PtAu<sub>2</sub>F<sub>6</sub> in P2<sub>1</sub>/c, n-type conduction
functional: r2SCAN + SOC
remark: The undoped crystal's own electrons and holes change the coefficient by 10 μV/K or more up to 10¹⁹ per cm³ at 600 K and up to 10²⁰ at 900 K, and the second set's often at heavier doping and lower temperature too. Those values, of which some even have their sign reversed, hang on the gap, and on giving electrons and holes the same relaxation time. r2SCAN usually makes a gap too narrow. HSE06 gives these bands a gap of 1.52 eV
Seebeck coefficient at 900 K (doping 1e+18 per cm³): 30 μV/K
Seebeck coefficient at 900 K (doping 1e+19 per cm³): -81 μV/K
Seebeck coefficient at 900 K (doping 1e+20 per cm³): -345 μV/K
Seebeck coefficient at 900 K (doping 1e+21 per cm³): -186 μV/K

Sr<sub>2</sub>SnTe<sub>3</sub> in Immm, n-type conduction
functional: HSE06 + SOC
Seebeck coefficient at 600 K (doping 1e+18 per cm³): -568 μV/K
Seebeck coefficient at 600 K (doping 1e+19 per cm³): -371 μV/K
Seebeck coefficient at 600 K (doping 1e+20 per cm³): -182 μV/K
Seebeck coefficient at 600 K (doping 1e+21 per cm³): -42 μV/K

Na<sub>3</sub>Y<sub>3</sub>HfS<sub>8</sub> in R-3m
functional: r2SCAN meta-GGA
distance to the next valence band: 0.00 eV

Y<sub>6</sub>ScZn<sub>2</sub> in C2/m
functional: r2SCAN meta-GGA
formation energy: -0.12 eV/atom

Nb<sub>7</sub>Ni in Im-3m
functional: HSE06 hybrid DFT
Poisson's ratio (Hill average): 0.371
longitudinal speed of sound in a polycrystal: 5.424 km/s
transverse speed of sound in a polycrystal: 2.456 km/s
elastic Debye temperature: 321.5 K

a-NiWB (atomic ratio Ni:W:B = 50:30:20)
functional: r2SCAN meta-GGA
remark: a learned potential made the glass; this method failed its lab check
total thermal conductivity (100 K): 2.02 W/(m K)
total thermal conductivity (150 K): 2.86 W/(m K)
total thermal conductivity (200 K): 3.65 W/(m K)
total thermal conductivity (250 K): 4.43 W/(m K)
total thermal conductivity (400 K): 6.79 W/(m K)
total thermal conductivity (500 K): 8.38 W/(m K)

LaBi<sub>3</sub>Cr<sub>4</sub>O<sub>12</sub> in Pm
functional: r2SCAN+U
electrons per atom (filled shells, La 5d): 1.2
band centre from the valence band top (filled shells, La 5d): -3.84 eV
electrons per atom (filled shells, La 4f): 0.2
band centre from the valence band top (filled shells, La 4f): -2.73 eV
electrons per atom (filled shells, Bi 6s): 1.8
band centre from the valence band top (filled shells, Bi 6s): -8.91 eV

Mn2Ga2Si in P-3m1, neutral Mn vacancy, Mn-rich
functional: r2SCAN meta-GGA
unrelaxed formation energy: 0.93 eV

Cu<sub>2</sub>HgGeTeSe<sub>3</sub> in Cm, H interstitial
functional: a hydrogen-like model (on r2SCAN+rVV10's band mass)
remark: a hydrogen-like estimate
defect's donor level by HSE06, below the conduction-band bottom: 0.00 eV
defect's deepest level by HSE06, from the nearer band edge: 0.00 eV

Sn<sub>3</sub>W(PO<sub>4</sub>)<sub>6</sub> in R3
functional: r2SCAN meta-GGA
largest Pockels coefficient: 1.88 pm/V
largest n3r: 9.55 pm/V
largest n3r over the permittivity along the field: 1.26 pm/V

La<sub>6</sub>Sn<sub>2</sub>NF in Fm-3m
functional: r2SCAN+rVV10
colour CIELAB (L*): 75
colour CIELAB (a*): 2
colour CIELAB (b*): 5
colour CIELAB (C*): 5

melt-quenched amorphous As–Sb–Se (14 at.% As, 40 at.% Sb and 46 at.% Se)
functional: r2SCAN with HSE06's shift
remark: a learned potential made the glass
refractive index at 1550 nm: 3.755

ZrNi<sub>3</sub>Si<sub>2</sub> in P6/mmm
functional: r2SCAN meta-GGA
reflectance (450 nm): 44 %
reflectance (550 nm): 44 %
reflectance (633 nm): 46 %
reflectance (650 nm): 48 %

Nowotny–Juza LiMgAs
functional: r2SCAN meta-GGA
electron Frohlich coupling: 0.598
electron polaron binding: 24 meV
electron polaron mass: 0.34 m_e
hole Frohlich coupling: 0.914
hole polaron binding: 38 meV
hole polaron mass: 0.80 m_e

Sr<sub>7</sub>CaN<sub>3</sub> in P3m1
functional: r2SCAN+rVV10
shear modulus: 11.0 GPa
Young's modulus: 29.1 GPa
Poisson ratio: 0.32
density: 3.31 g/cm³
hydrostatic bulk modulus: 26.5 GPa
universal anisotropy index: 6.7

CeOI in P4/nmm
functional: r2SCAN+rVV10
field gradient Vzz (O): -0.46 ×10²¹ V/m²
field gradient's asymmetry (O): 0.58
quadrupole coupling size (O): 0.287 MHz
highest NQR line (O): 0.081 MHz
field gradient Vzz (I): -4.15 ×10²¹ V/m²
field gradient's asymmetry (I): 0.50